Computed values

FeIr4 (C2/m) by LDA → net magnetisation 0.00 μB per formula unit
MnIrGa (P63/mmc) by r²SCAN → net magnetic moment 0.00 μB/formula unit
CrO2 (Pnma) by r²SCAN → magnetic moment per formula unit 2.00 μB
MnNi (P4/mmm) by HSEsol → magnetic moment 5.0 μB per formula unit
Cr2S3 (R-3c) by HSE06 → total spin moment per formula unit 6.0 μB
Ba4Mg3Ag2 (C2/m) by r²SCAN → total spin moment per formula unit 0.19 μB
NiPtHg4 (P4/mmm) by r²SCAN → net magnetic moment 0.00 μB/formula unit
ScCo4Pd (F-43m) by r²SCAN → total magnetic moment per formula unit 6.70 μB
B2 CoFe (Pm-3m) by GGA-PBE → net magnetisation 4.51 μB per formula unit
Ba3PtN (Cmcm) by GGA-PBEsol → total spin moment per formula unit 0.32 μB
cubic antiperovskite Sr3SiO (Pm-3m) by r2SCAN+rVV10 → magnetic moment per formula unit 0.00 μB
Li4MgAs2 (R3m) by r²SCAN → total magnetic moment 0.00 μB per formula unit
AlF3 (Imma) by r²SCAN → net magnetisation 0.00 μB per formula unit
NaLaVO4 (P4/nmm) by r²SCAN → total magnetic moment 0.00 μB/formula unit
Mg3(BO3)2 (Pnnm) by HSE06 → net magnetic moment 0.00 μB per formula unit
MnPt4 (I4/m) by WC (remark: not the ground state) → magnetic moment 4.25 μB/formula unit